Simulation summary

Crystal & Symmetry & Case & Theory & Averaged surface energy E_surf [J/m^2] & Isotropic part of the mean tensile surface stress [N/m] \\
\hline
(0001) rhombohedral Al8HfSc3 surface & R3m, rhombohedral & 3 Al termination above Hf and, on the other side, Sc termination above Al, Sc, 3 Al and Sc & r2SCAN & 1.44 & 1.5 \\